r2SCAN gives rhombohedral Ba1 Ga2 Ge1 O6 (space group R-3, no. 148) (ordered, space group R-3, 33% unlike pairs) a relative energy vs. the R-3 ordering with 67% heteroatomic pairs of 84.51 meV per atom.